* Cd3In2S6 [Cm], carriers: holes: a thermal average over PBEsol's bands (fitted to HSE06's, with spin-orbit coupling) HSE06 hole conductivity mass m*_cond 1.030 m₀